First-principles data

At the rVV10 level, MoW3Te8 [P-1] shows a unit cell volume of 648.4 Å³ and a number of atoms in the cell of 24.
According to r²SCAN, PdTeSe [Pmn21] has a unit cell volume (6 atoms) of 139.9 Å³ and a volume per atom of 23.32 Å³.
At the r2SCAN+rVV10 level, CaPbPoTe [P4/mmm] shows a unit cell volume of 137.6 Å³, a number of formula units Z of 1 and a volume per atom of 34.40 Å³.
According to LAK, PbCd3S4 [Pm] has a unit cell volume of 230.3 Å³ and a number of atoms in the cell of 8.
At the PBEsol level, CuPTe3 [P42/mnm] shows a unit cell volume (20 atoms) of 527.2 Å³.
According to PBE, NiB2S2 [P-3m1] has a unit cell volume (5 atoms) of 60.35 Å³.
At the r²SCAN level, Ti2PdAl3 [P63/mmc] shows a unit cell volume (12 atoms) of 188.9 Å³.
At the N12 level, Zr3GeO8 [I-42m] shows a unit cell volume (Z = 2) of 258.0 Å³.
According to rev-vdW-DF2, InB2N3 [Cmcm] has a unit cell volume of 248.4 Å³, a number of atoms in the cell of 24 and a volume per atom of 10.35 Å³.
According to r2SCAN+rVV10, NaTlAg2Te2 [P-3m1] has a unit cell volume (Z = 1) of 164.1 Å³.
At the r²SCAN level, YIn3N4 [Cm] shows a unit cell volume of 259.5 Å³, a number of formula units Z of 2 and a volume per atom of 16.22 Å³.
According to PBEsol+D3(BJ), Cd3ZnSe3Te [P3m1] has a unit cell volume of 216.6 Å³ and a number of formula units Z of 1.
According to r²SCAN, SrNiAl2 [R-3m] has a unit cell volume (hexagonal axes, Z = 3) of 263.3 Å³.
At the r2SCAN+U level, corundum-type Co2O3 shows a unit cell volume (hexagonal axes, 30 atoms) of 254.7 Å³ and a volume per atom of 8.490 Å³.
At the r²SCAN level, YHf4Rh5 [P4/mmm] shows a unit cell volume (10 atoms) of 179.1 Å³ and a volume per atom of 17.91 Å³.
According to PBE, beta-AgI [P63mc] has a unit cell volume of 150.9 Å³ and a number of atoms in the cell of 4.
At the PBE+D3(BJ) level, SnSSe [C2/m] shows a unit cell volume (12 atoms) of 290.5 Å³.
At the r2SCAN+rVV10 level, TiNb2 [P-3m1] shows a unit cell volume of 211.4 Å³ and a number of formula units Z of 4.
According to PBEsol, Sc8BiSbTe6 [Fmm2] has a unit cell volume of 1600 Å³ and a number of atoms in the cell of 64.
According to vdW-DF3-opt2, PdSeS [P212121] has a unit cell volume of 242.6 Å³ and a number of formula units Z of 4.
At the r2SCANh level, TlCuMg23Cd7S32 [Cm] shows a unit cell volume of 2961 Å³ and a number of atoms in the cell of 128.
At the r²SCAN level, alpha-quartz SiO2 shows a unit cell volume of 113.7 Å³ and a number of formula units Z of 3.
At the r2SCAN+U level, CsFeGeO4 [Cc] shows a unit cell volume (Z = 4) of 512.1 Å³ and a volume per atom of 18.29 Å³.
According to PBEsol, LaSn2 [Cmmm] has a unit cell volume of 333.4 Å³, a number of atoms in the cell of 12 and a volume per atom of 27.79 Å³.